Calculated properties

| Formula | Space group | Case | Functional | Remark | Result |
|---|---|---|---|---|---|
| tetragonal Ag3Mg2Ca | P4/mmm | - | DFT-LDA | - | electronic density of states near the Fermi level (within about 0.2 eV) 0.393 states/eV per atom |
| rhombohedral InNi5Ca | R-3m | - | r2SCAN meta-GGA | - | modulus of rigidity (G) 55.3 GPa; Young's modulus (Y) 145 GPa; Poisson's ratio σ 0.31; density ρ 7.51 g/cm3; bulk modulus 128 GPa; universal anisotropy index A^U 0.22 |
| NaBa3NbO6 | R-3c | - | r2SCAN meta-GGA | - | hole Fröhlich polaron binding energy 407 meV; Fröhlich polaron binding energy Ep (electron) 205 meV |
| rhombohedral Rb2FCl | R-3m | - | DFT (PBEsol) | - | formation enthalpy -2.30 eV/atom |
| tetragonal ordered AlP0.8Sb0.2 | I-4m2 | - | PET-OMAD-S (machine-learned potential) | - | lowest optical phonon frequency at Γ (imaginary shown as negative) 65.01 1/cm |
| Zr2AlN | P63/mmc | - | r2SCAN meta-GGA | - | line resistivity at 8 nm linewidth and 300 K (square cross-section, r2SCAN) 37.7 micro-ohm cm |
| hexagonal Sn2Pd6Se | P-62m | - | r2SCAN meta-GGA | - | EFG Vzz (Sn) 16.8 ×10²¹ V/m²; Sn quadrupolar asymmetry parameter ηQ 0.00; EFG Vzz (Se) -5.91 ×10²¹ V/m²; Se quadrupolar asymmetry parameter ηQ 0.00 |
| R-3c Al2O3(01-12)/R-3c TeO3(01-12) junction | - | - | r2SCAN+rVV10 with HSE06 band edges | - | hole barrier from Al2O3 into TeO3 -0.242 eV; electron barrier from TeO3 into Al2O3 4.81 eV |
| tetragonal Ag4CuMg3 | I4/mmm | - | r2SCAN meta-GGA | - | density of states at the Fermi energy 0.28 per eV per atom |
| InZnSr4 | - | (110) thin film, approximately 8 Å thick | DFT (PBEsol) | - | a-axis length 5.591 Å; b 14.17 Å; average nearest-neighbor distance 3.331 Å; vertical height h between the lowest and highest atoms 5.737 Å |
| hexagonal CaAs | P-62m | - | r2SCAN meta-GGA | - | bulk modulus K 50 GPa |
| rhombohedral Sr6ScAlB6O18 | R-3 | Mg dopant on an Al site, Δμ at the growth limit of lowest defect ΔHf | r2SCAN with HSE06 band edges | further charges may be stable | defect formation energy E^f for a mid-gap Fermi level -0.95 eV |
| V3Mn6AlGa2 | Immm | - | SevenNet-0 (machine-learned potential) | - | atomic volume 12.3 Å³ per atom |
| cubic Ga4Ni4Eu3 | I-43m | - | r2SCAN meta-GGA | - | bare Drude plasma energy 1.93 eV; lowest bulk plasmon energy 13.22 eV; solar-weighted absorptance of an optically thick sample 43 %; luminous transmittance T_lum for a 10 nm thin film 30 %; average interband contribution to Im(ε) in the 800–2500 nm range 42 |
| amorphous HfSiO4 | - | Fe on Si's site | HSE06 hybrid DFT | this method failed its lab check; a learned potential made the glass | CTL standard deviation across sites, (+1/0), relative to E_VBM 0.64 eV; CTL standard deviation across sites, (0/-1), relative to E_VBM 0.27 eV; CTL standard deviation across sites, (-1/-2), relative to E_VBM 0.36 eV; CTL standard deviation across sites, (-2/-3), relative to E_VBM 0.34 eV; CTL standard deviation across sites, (+1/-1), relative to E_VBM 0.21 eV |
| monoclinic NaNiSO4F | C2/c | - | r2SCAN+U | - | nickel 3d occupation number per atom 8.2; centroid of the occupied Ni 3d PDOS (E_VBM = 0) -2.06 eV; sulfur 3p occupation number per atom 1.2; centroid of the occupied S 3p PDOS (E_VBM = 0) -6.39 eV; oxygen 2p occupation number per atom 5.0; centroid of the occupied O 2p PDOS (E_VBM = 0) -3.10 eV |